r²SCAN run on Sr4ZrTi3O12 (Pmmm) finished: ρ = 5.16 g/cm³
r²SCAN run on Al3GaO6 (Pc), without spin polarization finished: ρ = 4.67 g/cm³, E_coh = 6.06 eV atom⁻¹